CsNaBa2U2O9 in P-3m1 by HSE06 → calculated electronic band gap 3.77 eV
CsNbBr6 in F-43m by r2SCAN → calculated electronic band gap 1.73 eV